According to DFT-r2SCAN, Al on Zr's site next to Al on Zr's site in HfZrO4 (Pc) (an ordered alloy) has a metastable transition level ε(-2/-1) measured from the VBM of 0.59 eV.

According to DFT-r2SCAN, trigonal La2Pt6Al (P-3m1, no. 164) has a compression modulus of 152 GPa.

At the DFT-r2SCAN level, triclinic Ni13Pt2 (P-1, no. 2) shows a Ni 3d electron count per atom (filled states) of 8.8, an occupied Ni 3d band centre relative to EF of -2.25 eV, a Pt 5d electron count per atom (filled states) of 9.0 and an occupied Pt 5d band centre relative to EF of -4.08 eV.

At the DFT-r2SCAN level, AgInTeS (I212121) shows a phonon thermal conductivity κph in the direction where it is highest, from the Boltzmann equation with r2SCAN at 300 K of 0.73 W m⁻¹ K⁻¹.

At the r2SCAN+rVV10 level, Pca2_1 ZrO2(100)/Fm-3m Cu(100) (remark: an idealized interface; this method failed its lab check) shows a frozen-ion inverse interfacial capacitance of -0.2 m²/F and an additional equivalent oxide thickness (EOT) with clamped ions of -0.1 Å.

According to r2SCAN+rVV10 with HSE06 band edges, the point defect Dy(Cd) in monoclinic CdZnTe2 (Cm, no. 8) (site 2a at 0.24 0 0.91) (remark: 4f levels left out) has a transition level ε(-1/+1) measured from the VBM of 1.68 eV and a transition level ε(-1/+1) measured down from the CBM of 0.16 eV.

According to r2SCAN+rVV10, P2_1/m V2O5(001)/I4_1/a SrAu2O4(100) has a work of separation W_sep of 0.752 J/m2, a shortest film–substrate distance of 2.01 Å and an interface dipole of 0.892 eV.

According to DFT-r2SCAN, tetragonal FePd2Zn (P4/mmm, no. 123) has a reflectivity (450 nm) of 57 %, a reflectivity (550 nm) of 53 %, a reflectivity (633 nm) of 57 % and a reflectivity (650 nm) of 58 %.

At the DFT-PBEsol level, LiZrNO (Pmmn) shows an orientationally averaged electronic relative permittivity εr,∞ of 6.631 and a n_avg (long-wavelength limit, mean over directions) of 2.575.

According to r2SCAN with HSE06 band edges, C on N's site in La3ONS2 (C2/m) has an E_ZPL (hole capture, initial charge -1) of 1.85 eV, a relaxation energy E_rel (hole capture, initial charge -1) of 0.57 eV, an average vibrational quantum for hole capture by a center of charge -1 of 38 meV, a HR factor S, lower limit (h⁺ capture, charge state -1) of 15.1 and a peak photon energy emitted if hole capture by the -1 charge state is radiative of 1.28 eV.

According to DFT-r2SCAN, CaZnIn2 (Cmcm) has an electronic density of states at the Fermi level N(EF) of 0.32 per eV per atom.

According to DFT-r2SCAN, tetragonal TbNiB4 (I4/mmm, no. 139) has a zz component of the Ni electric-field-gradient tensor in its principal axis system of -3.48 ×10²¹ V/m², a quadrupole asymmetry parameter for nickel of 0.80, an absolute value of the nuclear quadrupole coupling constant of nickel of 13.6 MHz and a highest pure quadrupole resonance frequency of nickel of 7.50 MHz.